r2SCAN+rVV10 run on LiCmTe2 (space group R-3m) finished: volume of the unit cell (hexagonal axes, 12 atoms) = 352.7 Å³
r2SCAN+U run on Ba2LaUO6 (space group Fm-3m) finished: volume of the unit cell (40 atoms) = 727.2 Å³